Ra2PaAs3 (space group C2/m) by r2SCAN+rVV10 -> electrons per atom (filled shells, Pa 6d) 2.9, electrons per atom (filled shells, Pa 5f) 1.6, band centre from the valence band top (filled shells, Pa 5f) -0.67 eV, electrons per atom (filled shells, As 4s) 1.6, band centre from the valence band top (filled shells, As 4s) -9.20 eV, electrons per atom (filled shells, As 4p) 4.2
Hf2FeIr (space group P4/mmm) by r2SCAN -> electrons per atom (filled shells, Hf 5d) 3.0, band centre from the Fermi level (filled shells, Hf 5d) -2.94 eV, electrons per atom (filled shells, Fe 3d) 6.9, band centre from the Fermi level (filled shells, Fe 3d) -1.77 eV, electrons per atom (filled shells, Ir 5d) 7.9, band centre from the Fermi level (filled shells, Ir 5d) -3.66 eV
Be2Am2SiO7 (space group P-421m) by r2SCAN -> electrons per atom (filled shells, O 2p) 5.0, band centre from the valence band top (filled shells, O 2p) -4.35 eV
TaW2Se2S4 (space group P3m1) by r2SCAN+rVV10 -> electrons per atom (filled shells, S 3p) 4.3, band centre from the Fermi level (filled shells, S 3p) -4.28 eV
C5H6S4 (space group C2/c) by r2SCAN+rVV10 -> electrons per atom (filled shells, C 2p) 3.2, electrons per atom (filled shells, H 1s) 0.7, band centre from the valence band top (filled shells, H 1s) -5.63 eV, electrons per atom (filled shells, S 3p) 4.1, band centre from the valence band top (filled shells, S 3p) -3.17 eV
Sr5As2OS (space group P4/mmm) by r2SCAN+rVV10 -> electrons per atom (filled shells, As 4s) 1.8, band centre from the valence band top (filled shells, As 4s) -9.14 eV, electrons per atom (filled shells, As 4p) 5.0, band centre from the valence band top (filled shells, As 4p) -1.09 eV, electrons per atom (filled shells, O 2p) 5.4, band centre from the valence band top (filled shells, O 2p) -3.40 eV
Mn(PO4)(OH) (space group P-1) by r2SCAN+U -> electrons per atom (filled shells, Mn 3d) 4.7, band centre from the valence band top (filled shells, Mn 3d) -4.27 eV, electrons per atom (filled shells, H 1s) 0.3, band centre from the valence band top (filled shells, H 1s) -6.18 eV, electrons per atom (filled shells, P 3p) 1.0, band centre from the valence band top (filled shells, P 3p) -5.26 eV
LaCrB4 (space group Pbam) by r2SCAN -> electrons per atom (filled shells, La 5d) 2.1, band centre from the Fermi level (filled shells, La 5d) -3.83 eV, electrons per atom (filled shells, La 4f) 0.2, band centre from the Fermi level (filled shells, La 4f) -2.53 eV, electrons per atom (filled shells, Cr 3d) 4.9, band centre from the Fermi level (filled shells, Cr 3d) -2.43 eV
C13H12N2O3 (space group P-1) by r2SCAN+rVV10 -> electrons per atom (filled shells, C 2p) 2.6, band centre from the valence band top (filled shells, C 2p) -5.15 eV, electrons per atom (filled shells, H 1s) 0.7, band centre from the valence band top (filled shells, H 1s) -5.98 eV, electrons per atom (filled shells, O 2p) 4.3, band centre from the valence band top (filled shells, O 2p) -4.54 eV
ScMgAg (space group I4mm) by r2SCAN -> electrons per atom (filled shells, Sc 3d) 2.0, band centre from the Fermi level (filled shells, Sc 3d) -1.29 eV, electrons per atom (filled shells, Ag 4d) 9.8, band centre from the Fermi level (filled shells, Ag 4d) -5.35 eV
CsNdP4O12 (space group P21) by r2SCAN -> electrons per atom (filled shells, Cs 5p) 6.0, band centre from the valence band top (filled shells, Cs 5p) -5.56 eV, electrons per atom (filled shells, Nd 5d) 1.1, band centre from the valence band top (filled shells, Nd 5d) -3.48 eV, electrons per atom (filled shells, P 3p) 1.1, band centre from the valence band top (filled shells, P 3p) -5.46 eV
CsKCN2 (space group Cm) by r2SCAN -> electrons per atom (filled shells, N 2p) 4.1, band centre from the valence band top (filled shells, N 2p) -2.45 eV